[r2SCAN] Sc6CO2N3 [C2/m, monoclinic]: absorption cross section per unit volume of a small sphere in water from 400 to 700 nm = 9.0 μm²/μm³, absorption cross section per unit volume of a small sphere in water from 700 to 1350 nm = 22 μm²/μm³
[r2SCAN] La2MoC2 [P42/mnm]: absorption cross section per unit volume of a small sphere in water from 400 to 700 nm = 15 μm²/μm³, absorption cross section per unit volume of a small sphere in water from 700 to 1350 nm = 4.9 μm²/μm³
[r2SCAN] intermetallic PdBe4Al [F-43m, cubic]: absorption cross section per unit volume of a small sphere in water from 400 to 700 nm = 8.6 μm²/μm³, absorption cross section per unit volume of a small sphere in water from 700 to 1350 nm = 11 μm²/μm³
[r2SCAN] intermetallic YIrAl2 [Cmcm, orthorhombic]: absorption cross section per unit volume of a small sphere in water from 400 to 700 nm = 18 μm²/μm³, absorption cross section per unit volume of a small sphere in water from 700 to 1350 nm = 6.2 μm²/μm³
[r2SCAN] MgIr2In4 [R-3m]: absorption cross section per unit volume of a small sphere in water from 400 to 700 nm = 22 μm²/μm³, absorption cross section per unit volume of a small sphere in water from 700 to 1350 nm = 5.5 μm²/μm³
[r2SCAN] CaCu3In2 [Cmcm]: absorption cross section per unit volume of a small sphere in water from 400 to 700 nm = 20 μm²/μm³, absorption cross section per unit volume of a small sphere in water from 700 to 1350 nm = 4.2 μm²/μm³
[r2SCAN] CuAu-type InMg: absorption cross section per unit volume of a small sphere in water from 400 to 700 nm = 5.5 μm²/μm³, absorption cross section per unit volume of a small sphere in water from 700 to 1350 nm = 3.0 μm²/μm³
[r2SCAN] intermetallic CaCu2AgAl2 [Cmmm, orthorhombic]: absorption cross section per unit volume of a small sphere in water from 400 to 700 nm = 24 μm²/μm³, absorption cross section per unit volume of a small sphere in water from 700 to 1350 nm = 4.8 μm²/μm³